First-principles data

Crystal	Space group	Method	Result	experiment
AuNb3	#223	PBEsol+DMFT	γ 20.688 mJ/(mol K²)	Sommerfeld coefficient 22.84 mJ/(mol K²) (A15)
In4Ni4La3	#71	r²SCAN	energy above the hull (EAH) 72 meV atom⁻¹; cohesive energy of the solid 4.06 eV per atom; DOS at EF 0.55 per eV per atom; γ_band 14.2 mJ/(mol K²); ρ_calc 7.88 g/cm3	-